Simulation summary

| Formula | Symmetry | Method | Result |
|---|---|---|---|
| AlBiO<sub>4</sub> | Cmmm | GGA-PBEsol | cell volume 135.2 Å³; number of formula units Z 2 |
| Co<sub>2</sub>Hf<sub>2</sub>NbN<sub>5</sub> | P-3m1 | r²SCAN | cell volume (10 atoms) 127.4 Å³ |